When orthorhombic K2PdP2 [#63] is calculated with r2SCAN+SOC (remark: The undoped crystal's own electrons and holes change the coefficient by 10 μV/K or more up to 10¹⁸ per cm³ at 900 K, and the second set's often at heavier doping and lower temperature too. Those values hang on the gap, and on giving electrons and holes the same relaxation time. r2SCAN usually makes a gap too narrow. HSE06 gives these bands a gap of 1.77 eV), the undoped Seebeck coefficient (600 K) is 406 μV/K and the undoped Seebeck coefficient (900 K) is 287 μV/K.
We ran r2SCAN+U+rVV10 on tetragonal Ca2CuO2Br2 [#139] and found that its field gradient Vzz (Br) is -1.47 ×10²¹ V/m², its field gradient's asymmetry (Br) is 0.00, its quadrupole coupling size (Br) is 11.0 MHz and its highest NQR line (Br) is 5.48 MHz.
When amorphous Si90Ge10 oxide is calculated with r2SCAN+rVV10 (remark: a learned potential made the glass), the density is 2.36 g/cm³.
When holes in Pr2O2Te [I4/mmm] is calculated with HSE06 hybrid DFT, the highest power factor over relaxation time (300 K) is 38 ×10¹⁰ W/(m K² s), the highest power factor over relaxation time (600 K) is 87 ×10¹⁰ W/(m K² s) and the highest power factor over relaxation time (900 K) is 130 ×10¹⁰ W/(m K² s).
When K2CaSn2S4 [C2/m] is calculated with r2SCAN+rVV10, the nearest neighbours (Sn–S) is 2.47 Å, the nearest neighbours (Ca–S) is 2.82 Å and the nearest neighbours (K–S) is 3.13 Å.
We ran r2SCAN with HSE06 band edges on a Fe-for-Sc substitution in orthorhombic SrSc2O4 [#62] (site 4c at 0.07 0.25 0.39) (remark: further charges may be stable) and found that its transition level above valence band (+2/+1) is 1.04 eV, its transition level below conduction band (+2/+1) is 4.11 eV, its transition level above valence band (+1/0) is 1.31 eV, its transition level below conduction band (+1/0) is 3.85 eV, its transition level above valence band (0/-1) is 3.28 eV and its transition level below conduction band (0/-1) is 1.87 eV.
When C15 TaCo2 [#227] is calculated with r2SCAN meta-GGA, the net magnetic moment is 1.04 μB/atom.
We ran r2SCAN meta-GGA on the (350) tetragonal BaCu8P4 surface [#87] (outermost layer Cu2P2, subsurface BaCu4) and found that its tensile surface stress averaged over directions is 0.3 N/m.